{"compound": "CaI2(0001) (P-3m1) grown on PtO2(010) (Pnnm)", "method": "r2SCAN+rVV10", "separation work [J m-2]": 0.19, "minimum atom–atom distance between film and substrate [Å]": 3.03, "interface dipole [eV]": -0.55}
{"compound": "LaPd3(111) (Pm-3m) grown on InGaO3(0001) (P63/mmc)", "method": "r2SCAN+rVV10", "remark": "this method failed a lab check: work of separation", "separation work [J m-2]": 2.38}